Calculated properties

Task: estimate the HSE06 result for Ge on the Ga site (Ge<sub>Ga</sub>) in GaAgGeS<sub>4</sub> in I-4 (remark: further charges may be stable).
Answer: (+/−) defect level above the top of the valence band 2.24 eV and (+/−) defect level below the bottom of the conduction band 0.83 eV

Q: What does r²SCAN+rVV10 with HSE06 band edges give for a substitutional La impurity at the Ba site (La<sub>Ba</sub>) in ScCuBaTe<sub>2</sub>Se in Cmcm (remark: further charges may be stable)?
A: The (+/0) defect level above the top of the valence band is 1.00 eV and the (+/0) defect level below the bottom of the conduction band is 0.02 eV.

Task: estimate the HSE06 result for Ag on Zn's site next to Sn on Zn's site in wurtzite ZnO in P63mc (remark: at or just beyond a band edge in HSE06).
Answer: (+/0) defect level above the top of the valence band 2.71 eV and (+/0) defect level below the bottom of the conduction band -0.18 eV

Task: estimate the HSE06 result for a substitutional Cr impurity at the Ca site (Cr<sub>Ca</sub>) in antifluorite Ca<sub>2</sub>Ge.
Answer: (+/0) defect level above the top of the valence band 0.27 eV, (+/0) defect level below the bottom of the conduction band 0.76 eV, (0/−) defect level above the top of the valence band 0.64 eV and (0/−) defect level below the bottom of the conduction band 0.39 eV

Q: What does r²SCAN with HSE06 band edges give for an O interstitial (O<sub>i</sub>) in ordered Mg<sub>0.25</sub>Zn<sub>0.75</sub>O in Pmn2<sub>1</sub>?
A: The (+/0) defect level above the top of the valence band is 0.85 eV, the (+/0) defect level below the bottom of the conduction band is 2.35 eV, the (0/2−) defect level above the top of the valence band is 2.91 eV and the (0/2−) defect level below the bottom of the conduction band is 0.29 eV.

Q: What does HSE06 give for O on the F site (O<sub>F</sub>) in rhombohedral SmOF (remark: 4f levels left out)?
A: The (0/−) defect level above the top of the valence band is 1.05 eV and the (0/−) defect level below the bottom of the conduction band is 5.19 eV.

Q: What does DD-RSH-CAM give for Ag vacancy in Ag2ZnSnTe4 in I-4 (site 2a at 0 0 0)?
A: The (0/−) defect level above the top of the valence band is 0.04 eV and the (0/−) defect level below the bottom of the conduction band is 1.04 eV.

Task: estimate the HSE06 result for Mn on Mg's site in MgS in F-43m.
Answer: (+/0) defect level above the top of the valence band 0.32 eV and (+/0) defect level below the bottom of the conduction band 4.21 eV

Q: What does HSE06 give for a substitutional F impurity at the O site (F<sub>O</sub>) in Ti<sub>3</sub>O<sub>3</sub>N<sub>2</sub> in Cmcm (site 8f at 0 0.04 0.12) (remark: further charges may be stable)?
A: The (+/0) defect level above the top of the valence band is 2.72 eV and the (+/0) defect level below the bottom of the conduction band is 0.01 eV.

Task: estimate the r²SCAN with HSE06 band edges result for an O interstitial (O<sub>i</sub>) in GaSc<sub>3</sub>O<sub>6</sub> in R-3 (remark: further charges may be stable).
Answer: (+/0) defect level above the top of the valence band 0.99 eV, (+/0) defect level below the bottom of the conduction band 5.27 eV, (0/2−) defect level above the top of the valence band 2.76 eV and (0/2−) defect level below the bottom of the conduction band 3.50 eV

Task: estimate the HSE06 result for N on Te's site next to a vacancy of Zn in ZnTe in F-43m (remark: N_Te–v_Zn can rearrange into a lower defect).
Answer: (0/−) defect level above the top of the valence band 0.34 eV, (0/−) defect level below the bottom of the conduction band 1.90 eV, (−/2−) defect level above the top of the valence band 0.42 eV, (−/2−) defect level below the bottom of the conduction band 1.82 eV, (2−/3−) defect level above the top of the valence band 1.53 eV and (2−/3−) defect level below the bottom of the conduction band 0.71 eV

Task: estimate the r²SCAN+rVV10 with HSE06 band edges result for an As interstitial (As<sub>i</sub>) in Ca<sub>8</sub>SrAs<sub>6</sub> in R-3.
Answer: (+/0) defect level above the top of the valence band 0.74 eV, (+/0) defect level below the bottom of the conduction band 1.31 eV, (0/−) defect level above the top of the valence band 0.76 eV, (0/−) defect level below the bottom of the conduction band 1.29 eV, (2−/3−) defect level above the top of the valence band 1.55 eV and (2−/3−) defect level below the bottom of the conduction band 0.50 eV

Q: What does r²SCAN with HSE06 band edges give for a substitutional Cu impurity at the Mg site (Cu<sub>Mg</sub>) in Mg<sub>3</sub>As<sub>2</sub> in Ia-3 (remark: further charges may be stable)?
A: The (0/−) defect level above the top of the valence band is 0.80 eV and the (0/−) defect level below the bottom of the conduction band is 1.25 eV.

Task: estimate the HSE06 result for a substitutional Mn impurity at the In site (Mn<sub>In</sub>) in In<sub>2</sub>Sr<sub>2</sub>O<sub>5</sub> in C2/m (remark: further charges may be stable).
Answer: (2+/+) defect level above the top of the valence band 0.30 eV, (2+/+) defect level below the bottom of the conduction band 2.73 eV, (+/0) defect level above the top of the valence band 1.17 eV and (+/0) defect level below the bottom of the conduction band 1.86 eV

Q: What does HSE06 give for a substitutional Sb impurity at the Ge site (Sb<sub>Ge</sub>) in Ti<sub>3</sub>GeO<sub>8</sub> in C222 (remark: further charges may be stable)?
A: The (+/0) defect level above the top of the valence band is 3.95 eV and the (+/0) defect level below the bottom of the conduction band is 0.02 eV.

Q: What does r²SCAN with HSE06 band edges give for Se on S's site in Ca2P2S6 in P21/c (site 4e at 0.27 0.69 0.95) (remark: further charges may be stable)?
A: The (+/0) defect level above the top of the valence band is 0.40 eV and the (+/0) defect level below the bottom of the conduction band is 3.82 eV.